First-principles data

* HfZrO4 (Pc, #7), Sr_Hf–F_O complex, ordered alloy phase: PBE0 E_bind for F_O^{•} + Sr_Hf′′ → (F_O–Sr_Hf)′ (positive means attraction) 0.78 eV, E_bind for F_O′ + Sr_Hf′′ → (F_O–Sr_Hf)′′′ (positive means attraction) 0.43 eV
* SrGeF6 (P4_2/m, #84): r2SCAN magnetic moment 0.00 μB per atom
* Ni2CuAl (P4/mmm, #123): PBEsol elastic modulus C13 163.9 GPa, elastic modulus C33 240.9 GPa, elastic modulus C44 142.7 GPa, isotropic Poisson ratio (VRH) 0.292, polycrystalline P-wave velocity 6.340 km s⁻¹, aggregate shear-wave velocity V_S 3.437 km s⁻¹
* Cu2Te2Se5 (C2/m, #12), valence-band holes: r2SCAN + SOC (remark: The undoped crystal's own electrons and holes change the coefficient by 10 μV/K or more up to 10²¹ per cm³ at 300 K, up to 10²¹ at 600 K and up to 10²¹ at 900 K, and the second set's often at heavier doping and lower temperature too. Those values hang on the overlap, and on giving electrons and holes the same relaxation time. r2SCAN can close a real gap) Seebeck coefficient (1e+18 cm⁻³ doping, 900 K) 12 μV K⁻¹, Seebeck coefficient (1e+19 cm⁻³ doping, 900 K) 13 μV K⁻¹, Seebeck coefficient (1e+20 cm⁻³ doping, 900 K) 18 μV K⁻¹, Seebeck coefficient (1e+21 cm⁻³ doping, 900 K) 52 μV K⁻¹
* Sc2ReSi2 (P4/mbm, #127): r2SCAN bulk modulus B 151 GPa
* CaVO3 (Cmcm, #63): r2SCAN volumetric mass density 2.769 g/cm3, average nearest-neighbor distance 1.887 Å, cell length a 5.485 Å, lattice constant b 11.40 Å, unit cell dimension c 5.334 Å, average distance from the Ca site to the atoms in its nearest-neighbour shell 2.239 Å [measured: CaVO3 (perovskite type, Pnma): density 4.291 g/cm³ (X-ray cell volume)]
* ZnMnTi(PO4)3 (Cc, #9): r2SCAN+U (remark: without LO-TO splitting) top zone-centre optical mode 1217 cm^-1
* Sc3GeTe2 (Fddd, #70): r2SCAN formation enthalpy -1.26 eV atom⁻¹
* Ba3MgMo2O9 (C2): r2SCAN+U bulk modulus B 133 GPa
* C9H10ClNO (P-1, #2): r2SCAN+rVV10 bulk modulus B 11 GPa
* SnPtSSe3 (Pm, #6): HSE06+D3 calculated smallest direct gap 1.632 eV, modulus of rigidity (Hill average) 23.19 GPa, Young's modulus (Voigt–Reuss–Hill average) 57.22 GPa, isotropic Poisson ratio (VRH) 0.234
* Na3HoSi2O7 (P6_3/m, #176): r2SCAN shifted to the HSE06 gap long-wavelength refractive index 1.58, high-frequency dielectric constant ε_∞ 2.51, refractive index at 589 nm 1.60, long-wavelength birefringence 0.003, birefringence (λ = 589 nm) 0.004, Abbe number 60